First-principles data

r2SCAN meta-GGA gives SrAl₂(PO₄)₂F₂ (space group P2₁2₁2₁, No. 19) a bulk modulus of 116 GPa.
r2SCAN meta-GGA predicts that ErSi on a Ga₂AsSb(110) substrate has an interface energy of 0.18 J/m².
r2SCAN with HSE06 band edges gives a native Bi interstitial in Bi₃Ga₅O₁₂ (space group Ia3̄d, No. 230) (growth conditions giving the lowest defect formation energy) (remark: further charges may be stable) a formation energy with Fermi level in mid gap of 5.75 eV.
DFT (PBEsol) gives CaTi2Cu3 (space group P4/mmm) (on the lattice of CaTi2Ir3) a mean distance to the nearest neighbour of 2.681 Å and a mean distance from the Cu site to its first shell of neighbours of 2.748 Å.
r2SCAN with spin–orbit coupling gives MgMn2RuC (space group P4/mmm) a magnetic anisotropy constant of -1.86 MJ/m³ and a magnetic anisotropy energy of -0.38 meV per magnetic atom.
r2SCAN+rVV10 and r2SCAN predicts that RhTe₆I₃ (space group R3̄c, No. 167) has an electron Frohlich coupling of 0.604, an electron polaron binding of 8.8 meV, an electron polaron mass of 0.29 m_e and a mean longitudinal polar phonon of 14 meV.
r2SCAN meta-GGA predicts that Hf4CuAu (space group P4/mmm) has a plasma frequency of 3.31 eV, a rms Fermi velocity of 3.95 ×10⁵ m/s, a resistivity times mean free path of 20.7 ×10⁻¹⁶ Ω m², a lowest plasma frequency of 2.49 eV, a highest plasma frequency of 3.65 eV and a resistivity times mean free path along best axis of 16.7 ×10⁻¹⁶ Ω m².
DFT (PBEsol) predicts that a Hf-on-Zr substitution in ZrHg (space group P4/mmm, No. 123) (substitution level 1/16) has a density of states within about 0.4 eV of the Fermi level of 0.925 states/eV per atom.
r2SCAN meta-GGA gives Y₅AgAu₂ (space group I4/mcm, No. 140) a states at the Fermi level per eV per atom of its element (Y 4d) of 1.11, a states at the Fermi level per eV per atom of its element (Ag 4d) of 0.051 and a states at the Fermi level per eV per atom of its element (Au 5d) of 0.076.
r2SCAN meta-GGA gives orthorhombic platinum monogermanide a percent change of axes for 1 percent of volume (a) of 0.30, a percent change of axes for 1 percent of volume (b) of 0.33 and a percent change of axes for 1 percent of volume (c) of 0.36.
HSE06 with spin–orbit coupling predicts that an InP/Al₀.₅₆₂₅Ga₀.₄₃₇₅P₀.₁₈₇₅Sb₀.₈₁₂₅ heterostructure, pseudomorphic on InP(001) has an electron barrier from the first layer into the second of 0.663 eV, a hole barrier from the first layer into the second of -0.864 eV, a calculated first layer's gap of 1.384 eV and a calculated second layer's gap of 1.183 eV.
r2SCAN meta-GGA gives Sr₂Co₂Ge₂C (space group C2/m, No. 12) (remark: metallic, and in good metals electrons carry most of the heat) a bulk over shear modulus of 1.62, a longitudinal sound speed of 4.48 km/s, a transverse sound speed of 2.61 km/s, a mean sound speed of 2.89 km/s, a Debye temperature of 323 K and a minimum lattice thermal conductivity of 0.76 W/(m K).
r2SCAN meta-GGA predicts that Th₄Sb₃Te (space group Cmmm, No. 65) has a volume of 32.2 Å³/atom.
r2SCAN+rVV10 predicts that C₆H₈CoO₄ (space group P2/c, No. 13) has a field gradient Vzz (Co) of 3.75 ×10²¹ V/m², a field gradient's asymmetry (Co) of 0.48, a quadrupole coupling size (Co) of 38.1 MHz and a highest NQR line (Co) of 7.97 MHz.
HSE06 hybrid DFT predicts that Mg₂YAs₂ (space group P3̄m1, No. 164) has an elastic constant C33 of 111.2 GPa, an elastic constant C44 of 53.16 GPa, a Poisson's ratio (Hill average) of 0.255, a longitudinal speed of sound in a polycrystal of 5.364 km/s, a transverse speed of sound in a polycrystal of 3.076 km/s and an elastic Debye temperature of 362.1 K.
r2SCAN+rVV10 predicts that Sb-Te-Ge-Se glass (26 at.% Te, 10 at.% Ge and 9 at.% Se, balance Sb) (remark: a learned potential made the glass; its conductivities tend to be high) has a Cahill-Pohl minimum thermal conductivity at 300 K of 0.27 W/(m K), a Cahill-Pohl minimum thermal conductivity at high temperature of 0.28 W/(m K), a longitudinal speed of sound of 2.41 km/s and a transverse speed of sound of 1.33 km/s.
r2SCAN+U shifted to the HSE06 gap gives Na₂V₃O₅(PO₄)₂ (space group Pccn, No. 56) a refractive index at long wavelengths of 1.92, an electronic permittivity of 3.70, a refractive index at 589 nm of 2.09, a birefringence at long wavelengths of 0.204, a birefringence at 589 nm of 0.376 and an onset of direct absorption at 1 per μm of 2.55 eV.
r2SCAN meta-GGA gives Zr₂Cu₃Zn (space group P6₃/mmc, No. 194) a formation energy of -0.18 eV/atom.
r2SCAN+rVV10 gives TiSnO₃ (space group P2₁/m, No. 11) (300 K) a median speed (heat carriers along the worst direction) of 1.6 km/s and a median lifetime (heat carriers along the worst direction) of 7.6 ps.
HSE06 hybrid DFT predicts that In4GaP5 (space group I-4m2) has a volume of 24.6 Å³/atom.
r2SCAN+rVV10 predicts that FrV₅Te₈ (space group C2/m, No. 12) has a resistivity times mean free path along worst axis of 129 ×10⁻¹⁶ Ω m² and a spin polarisation of current of 80 %.
r2SCAN+rVV10 gives NdSeCl (space group Pnma, No. 62) a hole mass (along c) of 0.24 m_e and a hole mass (along b) of 0.62 m_e.
r2SCAN meta-GGA predicts that Ti5Ge3 (space group I4/mcm) (remark: metallic, and in good metals electrons carry most of the heat) has a bulk over shear modulus of 1.60, a longitudinal sound speed of 6.43 km/s, a transverse sound speed of 3.75 km/s, a mean sound speed of 4.16 km/s, a Debye temperature of 491 K and a minimum lattice thermal conductivity of 1.2 W/(m K).
WC gives ordered Cd₀.₂₅Zn₀.₇₅O (space group R3̄m, No. 166) (remark: doubtful) a hole mass (harmonic mean over directions) of 0.754 m_e.
r2SCAN meta-GGA gives a neutral S monovacancy in a sheet of ordered GaTe₀.₅S₀.₅ (calculated in a cell of 48 atoms) a height between the outermost atoms of 4.860 Å, a mean outward shift of the defect site's first shell of neighbours of -0.070 Å and a largest shift of a host atom of 0.112 Å.
r2SCAN meta-GGA predicts that Ag₂NbVS₄ (space group P6̄m2, No. 187) has a field gradient Vzz (V) of 3.72 ×10²¹ V/m², a field gradient's asymmetry (V) of 1, a quadrupole coupling size (V) of 4.68 MHz and a highest NQR line (V) of 0.896 MHz.
r2SCAN+rVV10 predicts that C28H28Br2Cd2N4O10 (space group P-1) has a formation energy of -0.36 eV/atom.
a dielectric-dependent hybrid with spin–orbit coupling gives BaSnO3/BiLuO3 on LaYO3(001) (remark: this method failed a lab check: barrier for electrons) an electron barrier from the first layer into the second of 1.93 eV.
r2SCAN meta-GGA predicts that Sr2Ir4ZnSb3 (space group P-4m2) has a nearest neighbours (Ir–Sb) of 2.59 Å, a nearest neighbours (Ir–Zn) of 2.60 Å and a nearest neighbours (Sr–Ir) of 3.36 Å.
PET-OMat-S (machine-learned potential) gives HfTiN2 (space group Pmmn) a formation energy of -1.79 eV/atom.
r2SCAN+rVV10 gives (NH₄)₂SrFe(CN)₆ (space group P2₁/c, No. 14) an electrons per atom (filled shells, Fe 3d) of 6.8, a band centre from the valence band top (filled shells, Fe 3d) of -1.40 eV, an electrons per atom (filled shells, C 2p) of 2.4, a band centre from the valence band top (filled shells, C 2p) of -3.81 eV, an electrons per atom (filled shells, N 2p) of 3.9 and a band centre from the valence band top (filled shells, N 2p) of -4.63 eV.
r2SCAN meta-GGA predicts that the YScN₂ (010) surface (space group C2/m, No. 12) (14.9 Å thin film) has a surface ionization energy of 3.04 eV.